DFT results

crystal; space group; theory; result
La3CeCu2O8; Amm2; MACE-MPA-0 (machine-learned potential); "cell volume 397.3 Å³; number of atoms in the cell 28"
rock-salt TeZn; -; WC; "cell volume 185.9 Å³; number of formula units Z 4; volume per atom 23.24 Å³"
O₈Sc₂TaV; I4̄, no. 82; r2SCAN+D3(BJ); "cell volume 253.9 Å³; number of atoms in the cell 24"
ordered TiSi₀.₂₅Ge₀.₇₅; Cm, no. 8; LDA; "cell volume (16 atoms) 238.1 Å³; volume per atom 14.88 Å³"
La3Cu3Si; C2/m; r2SCAN; cell volume (28 atoms) 666.7 Å³
tetragonal tungsten bronze Ba₃O₁₅Ta₄Zr; -; r2SCAN; "cell volume 646.3 Å³; number of atoms in the cell 46"
AlAuTa; I4mm, no. 107; WC; cell volume (Z = 2) 98.45 Å³
Cu2CoB2O6; P21/c; r2SCAN+U; cell volume (Z = 4) 439.1 Å³